Computed values

Within PET-MAD-S 1.6 (machine-learned potential), CdIn2Se4 (space group C2) is found to have a unit cell volume of 410.4 Å³, a number of formula units Z of 2 and a volume per atom of 29.31 Å³. MgZr2In (space group I4/mmm) was studied in DFT-r2SCAN, where its cell volume (Z = 2) equals 174.9 Å³. Within DFT-r2SCAN, MnP-type ZrTe (space group Pnma) is found to have a conventional cell volume of 198.3 Å³ and a number of atoms in the cell of 8. SrMgZn$_{3}$ (space group I$\bar{4}$m2, tetragonal) was studied in PET-MAD-S 1.6 (machine-learned potential), where its unit cell volume (10 atoms) equals 217.4 Å³. ScInGaAl$_{2}$N$_{5}$ (space group C222$_{1}$, orthorhombic) was studied in PET-MAD-S 1.6 (machine-learned potential), where its unit cell volume (40 atoms) equals 492.9 Å³ and its volume per atom equals 12.32 Å³. Within r²SCANh, Th$_{3}$Ir$_{2}$Ga$_{2}$ (space group Immm, orthorhombic) is found to have a unit cell volume of 324.0 Å³ and a number of atoms in the cell of 14. ScV$_{2}$N (space group Cmmm, orthorhombic) was studied in DFT (LDA), where its cell volume (8 atoms) equals 99.33 Å³ and its volume per atom equals 12.42 Å³. LaInTe$_{2}$ (space group R$\bar{3}$m, rhombohedral) was studied in DFT-r2SCAN, where its cell volume (hexagonal axes) equals 449.9 Å³ and its number of atoms in the cell equals 12. T′-lanthanum cuprate was studied in MACE-MPA-0 (machine-learned potential), where its volume of the unit cell (14 atoms) equals 205.4 Å³. Within DFT-r2SCAN, Sr$_{2}$RhO$_{5}$ (space group Pnma, orthorhombic) is found to have a unit cell volume (32 atoms) of 426.2 Å³. In$_{3}$P$_{2}$As (space group P3m1, trigonal) was studied in GFN1-xTB (tight binding), where its volume of the unit cell (Z = 1) equals 162.2 Å³. Within MACE-MPA-0 (machine-learned potential), TiMn$_{2}$Ga$_{5}$ (space group I4/mmm, tetragonal) is found to have a unit cell volume of 232.3 Å³, a number of atoms in the cell of 16 and a volume per atom of 14.52 Å³. Pb2HfZrO6 (space group P4/mmm) was studied in MACE-MPA-0 (machine-learned potential), where its volume of the unit cell (10 atoms) equals 146.4 Å³. Within r²SCAN+rVV10, Rb$_{2}$CuHgCl$_{5}$ (space group Cmc2$_{1}$, orthorhombic) is found to have a unit cell volume of 981.0 Å³, a number of formula units Z of 4 and a volume per atom of 27.25 Å³. Within DFT-PBE, LaPd$_{2}$Al$_{3}$ (space group P6/mmm, hexagonal) is found to have a volume of the conventional unit cell of 113.1 Å³ and a number of formula units Z of 1. Sn$_{2}$FeNbO$_{6}$ (space group P4/mmm, tetragonal) was studied in DFT-PBEsol, where its unit cell volume equals 120.5 Å³ and its number of formula units Z equals 1.